First-principles data

CaPtZn (space group P-62m, hexagonal)
functional: DFT (r2SCAN)
mean Bader charge (Ca): 1.37 e
mean Bader charge (Pt): -1.54 e
mean Bader charge (Zn): 0.17 e

ZnMnAs2O7 (space group P21/c, monoclinic)
functional: r2SCAN+U
bulk modulus: 118 GPa

YAu2Ga2 (space group P4/nmm, tetragonal)
functional: DFT (r2SCAN)
unscreened plasma energy of free electrons: 5.71 eV
least unscreened plasma energy over polarisations: 5.35 eV
lowest plasmon: 11.79 eV
plasmonic quality −ε1/ε2 at 633 nm: 0.43
sunlight absorbed by an opaque piece: 37 %
daylight through a 10 nm film: 31 %

Rb2TaNiS4 (space group Fddd, orthorhombic)
functional: r2SCAN+rVV10
effective density of valence states at 300 K: 5.8e+20 per cm³
distance to the next valence band of its spin: 0.00 eV
distance to the valence top of the other spin: 0.38 eV